DFT results

Q: What does r2SCAN+rVV10 give for a film of Mg (0001) (P6_3/mmc) on CrB4 (001) (Pnnm)?
A: The separation work is 2.59 J m-2, the shortest interatomic distance across the interface is 2.35 Å and the Φ(Mg) − Φ(CrB4) is -0.992 eV.

Q: What does r2SCAN+rVV10 give for P42/nmc ZrO2(101) on P63/m Sr3GaN3(0001)?
A: The separation work is 1.98 J m-2, the shortest interatomic distance across the interface is 2.09 Å and the interface dipole Δ is 2.13 eV.

Q: What does r2SCAN+rVV10 give for a film of InSe (0001) (P6_3/mmc) on K2HgO2 (110) (I4/mmm)?
A: The separation work is 0.25 J m-2, the shortest interatomic distance across the interface is 3.34 Å and the interface dipole Δ is 0.36 eV.

Task: estimate the r2SCAN+rVV10 result for Fm-3m Rh(100) on P4/mmm MnGa(110), fit 3.
Answer: separation work 5.26 J m-2, shortest interatomic distance across the interface 2.53 Å and Φ(Rh) − Φ(MnGa) 0.707 eV

Q: What does r2SCAN+rVV10 give for a film of NiSb2 (101) (Pnnm) on Ni5Ge3 (100) (C2)?
A: The separation work is 2.29 J m-2, the shortest interatomic distance across the interface is 2.42 Å and the Φ(NiSb2) − Φ(Ni5Ge3) is -0.17 eV.

Q: What does r2SCAN+rVV10 give for a film of RuB2 (110) (Pmmn) on InOF (100) (Fddd) (remark: this method failed a lab check: work of separation)?
A: The separation work is 1.94 J m-2.

Task: estimate the r2SCAN+rVV10 result for F-43m InP(111)B on P-3m1 CaCd2P2(0001).
Answer: separation work 1.13 J m-2, shortest interatomic distance across the interface 2.45 Å and interface dipole Δ 0.0407 eV

Task: estimate the r2SCAN+rVV10 result for a film of BiGaO3 (010) (Pcca) on Sb2Te2Se (0001) (R-3m).
Answer: separation work 0.215 J m-2, shortest interatomic distance across the interface 3.72 Å and interface dipole Δ -0.0441 eV

Q: What does r2SCAN+rVV10 give for I4/mmm In(101) on Cmcm YGe(111)?
A: The separation work is 1.36 J m-2, the shortest interatomic distance across the interface is 2.82 Å and the Φ(In) − Φ(YGe) is 0.253 eV.

Q: What does r2SCAN+rVV10 give for a film of TiSi2 (010) (Cmcm) on HfO2 (110) (Fm-3m), coincidence cell 2 (remark: this method failed a lab check: work of separation)?
A: The separation work is 2.65 J m-2.

Task: estimate the r2SCAN+rVV10 result for a film of La (111) (Fm-3m) on WSe2 (0001) (P6_3/mmc), coincidence cell 2 (remark: this method failed a lab check: work of separation).
Answer: separation work 1.18 J m-2

Task: estimate the r2SCAN+rVV10 result for a film of Pb (100) (Fm-3m) on SnO2 (100) (P4_2/mnm) (remark: this method failed a lab check: work of separation).
Answer: separation work 0.765 J m-2

Task: estimate the r2SCAN+rVV10 result for a film of Zr2Se (100) (Pnnm) on YNi2 (110) (Fd-3m).
Answer: separation work 2.51 J m-2, shortest interatomic distance across the interface 2.18 Å and Φ(Zr2Se) − Φ(YNi2) -0.0323 eV

Task: estimate the r2SCAN+rVV10 result for a film of Ba2OTe (001) (P4/nmm) on Si (100) (Fd-3m), coincidence cell 3.
Answer: separation work 0.558 J m-2, shortest interatomic distance across the interface 2.64 Å and interface dipole Δ -2.10 eV

Task: estimate the r2SCAN+rVV10 result for a film of BaNbO3 (100) (Pm-3m) on CdS (10-10) (P6_3mc) (remark: this method failed a lab check: work of separation).
Answer: separation work 0.932 J m-2

Task: estimate the r2SCAN+rVV10 result for I4/mmm Hf3Te2(001) on C2/m AlNbO4(001) (remark: this method failed a lab check: work of separation).
Answer: separation work 0.328 J m-2

Q: What does r2SCAN+rVV10 give for a film of Ba2ZnBi2 (010) (Ibam) on KHgF3 (100) (Pm-3m)?
A: The separation work is 2.63 J m-2, the shortest interatomic distance across the interface is 2.42 Å and the interface dipole Δ is -1.29 eV.

Task: estimate the r2SCAN+rVV10 result for a film of Pt (110) (Fm-3m) on PrH2 (110) (Fm-3m), coincidence cell 2.
Answer: separation work 3.89 J m-2, shortest interatomic distance across the interface 1.62 Å and Φ(Pt) − Φ(PrH2) 3.61 eV

Q: What does r2SCAN+rVV10 give for a film of LiF (100) (Fm-3m) on LiO (10-10) (P6_3/mmc)?
A: The separation work is 0.392 J m-2, the shortest interatomic distance across the interface is 1.85 Å and the interface dipole Δ is 0.159 eV.

Q: What does r2SCAN+rVV10 give for Pm-3m VIr3(111) on Fm-3m ScB12(111)?
A: The separation work is 6.11 J m-2, the shortest interatomic distance across the interface is 2.22 Å and the Φ(VIr3) − Φ(ScB12) is -0.503 eV.

Task: estimate the r2SCAN+rVV10 result for a film of Y3GaO6 (110) (Cmc2_1) on BaO2 (110) (I4/mmm).
Answer: separation work 0.92 J m-2, shortest interatomic distance across the interface 2.32 Å and interface dipole Δ 0.91 eV

Task: estimate the r2SCAN+rVV10 result for Fm-3m Mg2Si(111) on R-3m YOF(0001).
Answer: separation work 0.436 J m-2, shortest interatomic distance across the interface 2.13 Å and interface dipole Δ 1.13 eV

Task: estimate the r2SCAN+rVV10 result for a film of HfC (100) (Fm-3m) on Ga2O3 (01-12) (R-3c) (remark: this method failed a lab check: work of separation).
Answer: separation work 1.27 J m-2

Task: estimate the r2SCAN+rVV10 result for a film of PtO2 (110) (Pnnm) on MgPdF6 (21-3-2) (R-3).
Answer: separation work 1.10 J m-2, shortest interatomic distance across the interface 1.99 Å and interface dipole Δ -0.88 eV

Q: What does r2SCAN+rVV10 give for Pm-3m TmMg(111) on Pnma MgB4(001) (remark: this method failed a lab check: work of separation)?
A: The separation work is 2.84 J m-2.

Q: What does r2SCAN+rVV10 give for Fm-3m ZrN(100) on P42/mnm MgF2(100) (remark: this method failed a lab check: work of separation)?
A: The separation work is 0.60 J m-2.

Q: What does r2SCAN+rVV10 give for a film of PbF2 (111) (Fm-3m) on Rb2PtCl6 (111) (Fm-3m)?
A: The separation work is 0.342 J m-2, the shortest interatomic distance across the interface is 2.66 Å and the interface dipole Δ is 0.427 eV.

Task: estimate the r2SCAN+rVV10 result for a film of AlP (110) (F-43m) on BaSrTi2O6 (100) (I4mm) [perovskite (110)].
Answer: separation work 1.56 J m-2, shortest interatomic distance across the interface 1.82 Å and interface dipole Δ 2.20 eV

Task: estimate the r2SCAN+rVV10 result for a film of ZnPdF6 (01-12) (R-3) on CdCN2 (01-12) (R-3m).
Answer: separation work 0.66 J m-2, shortest interatomic distance across the interface 2.26 Å and interface dipole Δ 2.34 eV

Q: What does r2SCAN+rVV10 give for 2L-GeS?
A: The interfacial work of separation is 0.454 J m-2, the shear-mode force constant per unit area is 42.4 GPa/nm and the interlayer gap measured between outermost atom centers is 2.640 Å.

Task: estimate the r2SCAN+rVV10 result for a film of In (110) (I4/mmm) on Y4C5 (110) (Pbam).
Answer: separation work 1.43 J m-2, shortest interatomic distance across the interface 2.46 Å and Φ(In) − Φ(Y4C5) 0.466 eV

Q: What does r2SCAN+rVV10 give for P4/nmm LaOBr(001) on C2/m Ga2O3(100)?
A: The separation work is 0.307 J m-2, the shortest interatomic distance across the interface is 3.00 Å and the interface dipole Δ is -0.353 eV.